According to DFT (r2SCAN), Al3Si (Pm-3m) has a number of electrons in occupied 3p states per Al atom of 2.0, a centroid of the occupied Al 3p PDOS (EF = 0) of -5.17 eV, a number of electrons in occupied 3p states per Si atom of 2.7 and a centroid of the occupied Si 3p PDOS (EF = 0) of -4.54 eV.
At the r2SCAN+rVV10 level, TlCuPu2Se4 (Cmcm) shows a number of electrons in occupied 5f states per Pu atom of 5.3, a VBM-referenced center of mass of the occupied Pu 5f partial DOS of -0.90 eV, a number of electrons in occupied 4p states per Se atom of 4.5 and a VBM-referenced center of mass of the occupied Se 4p partial DOS of -3.06 eV.
At the r2SCAN+rVV10 level, SnHCl3 (P21/c) shows a number of electrons in occupied 5s states per Sn atom of 1.9, a VBM-referenced center of mass of the occupied Sn 5s partial DOS of -4.18 eV, a number of electrons in occupied 5p states per Sn atom of 1.4, a number of electrons in occupied 1s states per H atom of 0.4, a VBM-referenced center of mass of the occupied H 1s partial DOS of -5.73 eV and a number of electrons in occupied 3p states per Cl atom of 5.4.
At the DFT (r2SCAN) level, SrIn5Al (P4/mmm) shows a number of electrons in occupied 5s states per In atom of 1.3, a centroid of the occupied In 5s PDOS (EF = 0) of -4.93 eV, a number of electrons in occupied 5p states per In atom of 1.9, a centroid of the occupied In 5p PDOS (EF = 0) of -2.84 eV, a number of electrons in occupied 3p states per Al atom of 2.2 and a centroid of the occupied Al 3p PDOS (EF = 0) of -4.04 eV.
According to r2SCAN+U, monoclinic CeTaO4 has a number of electrons in occupied 5d states per Ce atom of 1.1, a VBM-referenced center of mass of the occupied Ce 5d partial DOS of -5.34 eV, a number of electrons in occupied 4f states per Ce atom of 1.2, a VBM-referenced center of mass of the occupied Ce 4f partial DOS of -0.42 eV, a number of electrons in occupied 5d states per Ta atom of 2.3 and a VBM-referenced center of mass of the occupied Ta 5d partial DOS of -6.31 eV.
At the DFT (r2SCAN) level, YScGe (P-62m) shows a number of electrons in occupied 4p states per Ge atom of 3.4 and a centroid of the occupied Ge 4p PDOS (EF = 0) of -2.33 eV.
According to DFT (r2SCAN), Sc2Co2Ni15 (R-3m) has a number of electrons in occupied 3d states per Sc atom of 1.8, a centroid of the occupied Sc 3d PDOS (EF = 0) of -2.53 eV, a number of electrons in occupied 3d states per Co atom of 7.7, a centroid of the occupied Co 3d PDOS (EF = 0) of -2.77 eV, a number of electrons in occupied 3d states per Ni atom of 8.8 and a centroid of the occupied Ni 3d PDOS (EF = 0) of -2.25 eV.
At the DFT (r2SCAN) level, Sc2Au2SnSi (Pm) shows a number of electrons in occupied 5p states per Sn atom of 3.3, a VBM-referenced center of mass of the occupied Sn 5p partial DOS of -2.89 eV, a number of electrons in occupied 3p states per Si atom of 3.3 and a VBM-referenced center of mass of the occupied Si 3p partial DOS of -3.00 eV.
At the DFT (r2SCAN) level, Ti2PdAuAl2 (P-6m2) shows a number of electrons in occupied 3d states per Ti atom of 2.8, a centroid of the occupied Ti 3d PDOS (EF = 0) of -1.75 eV, a number of electrons in occupied 4d states per Pd atom of 9.2, a centroid of the occupied Pd 4d PDOS (EF = 0) of -3.93 eV, a number of electrons in occupied 5d states per Au atom of 9.5 and a centroid of the occupied Au 5d PDOS (EF = 0) of -5.92 eV.
According to DFT (r2SCAN), ZrSnTe (P4/nmm) has a number of electrons in occupied 4d states per Zr atom of 3.1, a centroid of the occupied Zr 4d PDOS (EF = 0) of -2.76 eV, a number of electrons in occupied 5s states per Sn atom of 1.3, a centroid of the occupied Sn 5s PDOS (EF = 0) of -8.03 eV, a number of electrons in occupied 5p states per Sn atom of 2.8 and a centroid of the occupied Sn 5p PDOS (EF = 0) of -3.57 eV.
According to r2SCAN+rVV10, K3MgBr5 (I4/mcm) has a number of electrons in occupied 3p states per K atom of 6.0, a VBM-referenced center of mass of the occupied K 3p partial DOS of -12.44 eV, a number of electrons in occupied 4p states per Br atom of 5.8 and a VBM-referenced center of mass of the occupied Br 4p partial DOS of -1.61 eV.
At the DFT (r2SCAN) level, LaPdIn2 (Cmcm) shows a number of electrons in occupied 5s states per In atom of 1.1, a centroid of the occupied In 5s PDOS (EF = 0) of -5.76 eV, a number of electrons in occupied 5p states per In atom of 2.0 and a centroid of the occupied In 5p PDOS (EF = 0) of -2.47 eV.